* hexagonal Ti2AlC(0001) contact on cubic BP(110): r2SCAN+rVV10 with HSE06 band edges (remark: this method failed a lab check: a barrier's change between two metals on one substrate) barrier height ΦBn 1.20 eV, barrier height ΦBp 0.75 eV
* hexagonal Tb(0001) contact on orthorhombic CrSBr(001): r2SCAN+rVV10 with HSE06 band edges (remark: this method failed a lab check: a barrier's change between two metals on one substrate; 4f levels left out) barrier height ΦBn 0.34 eV, barrier height ΦBp 1.39 eV
* tetragonal Ni3P(100) contact on tetragonal InGaAs2(100) [zincblende (110)]: r2SCAN+rVV10 with HSE06 band edges (remark: this method failed a lab check: a barrier's change between two metals on one substrate) barrier height ΦBn 0.16 eV, barrier height ΦBp 0.40 eV
* PtZn on AlN(10-10): r2SCAN with HSE06 band edges (remark: this method failed its lab check) barrier height ΦBn 3.20 eV, barrier height ΦBp 2.41 eV